Calculated properties

Zr2Se3S3 (Pm, #6) by r2SCAN+rVV10 -> low-frequency dielectric constant 12.3
MoSnInO6 (P42nm, #102) by r2SCAN+U and HSE06 -> low-frequency dielectric constant 28.0